Calculated properties

Q: What does r²SCAN give for Mo4ZnGeC2 (P-6m2, #187)?
A: The conventional cell volume (Z = 1) is 105.8 Å³.

Q: What does GGA-PBEsol give for Mg4TiSnO8 (F-43m, #216)?
A: The conventional cell volume (Z = 4) is 610.5 Å³.

Task: estimate the r²SCAN result for Sc6Y2CN (Fm-3m, #225).
Answer: conventional cell volume (40 atoms) 824.2 Å³

Task: estimate the r²SCAN result for Sr2Au2Al (Fdd2, #43).
Answer: conventional cell volume 1069 Å³, number of atoms in the cell 40 and volume per atom 26.73 Å³

Task: estimate the GFN1-xTB (tight binding) result for GaB3P4 (P-43m, #215).
Answer: conventional cell volume (Z = 1) 117.0 Å³

Task: estimate the HSE result for Mn3Ga (Pmm2, #25).
Answer: conventional cell volume (4 atoms) 66.62 Å³

Q: What does HSE give for Fr2MnI4Cl2 (I4/mmm, #139)?
A: The conventional cell volume (Z = 2) is 751.3 Å³.

Q: What does MACE-MPA-0 (machine-learned potential) give for MgCuAs (I41md)?
A: The conventional cell volume (Z = 4) is 220.1 Å³.

Q: What does GGA-PBE give for HgZnSTe (Pmm2)?
A: The conventional cell volume (4 atoms) is 111.9 Å³ and the volume per atom is 27.98 Å³.

Task: estimate the GGA-PBEsol result for TiInSn (P21/m).
Answer: conventional cell volume 121.2 Å³ and number of formula units Z 2

Task: estimate the r²SCAN+SOC result for tin dioxide (P42/nmc, #137).
Answer: conventional cell volume 68.39 Å³ and number of atoms in the cell 6

Q: What does PET-OMat-S (machine-learned potential) give for alpha-dicobalt silicide?
A: The conventional cell volume (12 atoms) is 127.8 Å³ and the volume per atom is 10.65 Å³.

Q: What does PBE+U give for Tl2MnAlF7 (Imma)?
A: The conventional cell volume (44 atoms) is 700.0 Å³ and the volume per atom is 15.91 Å³.

Q: What does r²SCAN+rVV10 give for Cs3Pb2MgBr9 (P-3m1, #164)?
A: The conventional cell volume is 553.6 Å³, the number of formula units Z is 1 and the volume per atom is 36.91 Å³.

Q: What does optB88-vdW give for TaW2ReS8 (P2/m, #10)?
A: The conventional cell volume is 223.7 Å³ and the number of formula units Z is 1.

Q: What does r²SCAN give for TlAgMnSnI6 (R3, #146)?
A: The conventional cell volume (hexagonal axes) is 1143 Å³, the number of formula units Z is 3 and the volume per atom is 38.09 Å³.

Task: estimate the vdW-DF-C09 result for LaTi2SbO6 (Cm, #8).
Answer: conventional cell volume 243.3 Å³ and number of atoms in the cell 20

Q: What does r²SCAN give for HfNb3Mn4Fe2Si2 (Cm, #8)?
A: The conventional cell volume (Z = 2) is 331.4 Å³ and the volume per atom is 13.81 Å³.

Q: What does r²SCAN give for BaAu6Ga2Ge2 (P-1, #2)?
A: The conventional cell volume (11 atoms) is 259.9 Å³ and the volume per atom is 23.63 Å³.

Task: estimate the GAM result for magnesium selenide (P42/mnm, #136).
Answer: conventional cell volume 229.3 Å³, number of atoms in the cell 8 and volume per atom 28.66 Å³

Q: What does r²SCAN give for MnInAlS4 (I-4)?
A: The conventional cell volume (14 atoms) is 324.8 Å³.

Q: What does r²SCAN+rVV10 give for Na2BiInI6 (R3, #146)?
A: The conventional cell volume (hexagonal axes) is 1212 Å³, the number of atoms in the cell is 30 and the volume per atom is 40.39 Å³.

Q: What does PET-OMat-S (machine-learned potential) give for ZnNi3O4 (R-3m, #166)?
A: The conventional cell volume (hexagonal axes, 24 atoms) is 231.6 Å³.

Q: What does SevenNet-0 (machine-learned potential) give for LaCuAl3 (I4mm, #107)?
A: The conventional cell volume (10 atoms) is 198.0 Å³.